Simulation summary

PbGeCS in P3m1
functional: PBE+D3(BJ)
volume of the conventional unit cell: 80.17 Å³
number of formula units Z: 1
volume per atom: 20.04 Å³

Cr2AgO4 in Fd-3m
functional: PBE+U
cell volume V: 664.7 Å³
number of formula units Z: 8
volume per atom: 11.87 Å³

Sn2CoPd2Au in P3m1, No. 156
functional: PET-OMat-S (machine-learned potential)
volume of the conventional unit cell (6 atoms): 101.9 Å³

HfGa4GeSi2O14 in Cm, No. 8
functional: DFT (PBEsol)
cell volume V (Z = 2): 504.8 Å³

germanium(II) sulfide in P3m1, No. 156
functional: SCAN+rVV10
cell volume (2 atoms): 47.11 Å³

MoMnAs in P-43m
functional: HSE06 hybrid DFT
unit cell volume (Z = 4): 179.3 Å³
volume per atom: 14.94 Å³

PdIn2 in Fm-3m
functional: DFT-LDA
volume of the conventional unit cell: 247.5 Å³
number of atoms in the cell: 12

ordered Hf0.5Zr0.5CoNiZn in P-4m2, No. 115
functional: DFT (PBEsol)
unit-cell volume (8 atoms): 106.4 Å³

CuAg2PSe4 in I-4, No. 82
functional: HSE06+D3
unit cell volume (Z = 2): 358.2 Å³

In4NAs3 in Cm, No. 8
functional: r2SCAN+D4
cell volume: 391.4 Å³
number of atoms in the cell: 16

AgCuGa2O4 in P-6m2
functional: r2SCAN meta-GGA
volume of the conventional unit cell: 91.43 Å³
number of formula units Z: 1

Au2Pt3Cr3 in Cmmm, No. 65
functional: r2SCAN meta-GGA
remark: not the ground state
unit cell volume: 250.3 Å³
number of formula units Z: 2

Cd6STe5 in P-3m1, No. 164
functional: r2SCAN+rVV10+SOC
unit-cell volume: 315.4 Å³
number of formula units Z: 1

Mo2TaVC4 in R-3m
functional: r2SCAN meta-GGA
volume of the conventional unit cell (hexagonal axes): 244.9 Å³
number of atoms in the cell: 24

Ni9NbTi2Zr3 in Cm, No. 8
functional: r2SCAN meta-GGA
volume of the unit cell (30 atoms): 417.0 Å³

Cu2BeCl4 in I-42m, No. 121
functional: GFN1-xTB (tight binding)
unit cell volume: 300.4 Å³
number of formula units Z: 2

CrMn2Pd in P4/mmm
functional: r2SCAN meta-GGA
cell volume V (4 atoms): 58.16 Å³

Ag3Fe3Se4 in Cm, No. 8
functional: PET-OMat-S (machine-learned potential)
conventional cell volume (Z = 2): 415.5 Å³

Ni2ZrSi in P6_3/mmc, No. 194
functional: r2SCAN+rVV10
unit cell volume (8 atoms): 109.0 Å³
volume per atom: 13.62 Å³

Na2C2O4N8·3H2O in C2, No. 5
functional: r2SCAN meta-GGA
unit cell volume: 517.5 Å³
number of formula units Z: 2

GeSn3TeSe3 in Immm, No. 71
functional: PET-OMAD-S (machine-learned potential)
conventional cell volume: 839.7 Å³
number of formula units Z: 4

AlSeBr in Pnnm, No. 58
functional: HSE06+D3
cell volume (12 atoms): 328.7 Å³

NbMnPd4 in C2/m
functional: r2SCAN meta-GGA
volume of the unit cell (Z = 2): 182.9 Å³

Ag2HgGeTeSSe2 in P1
functional: MS1
volume of the conventional unit cell (8 atoms): 218.0 Å³
volume per atom: 27.25 Å³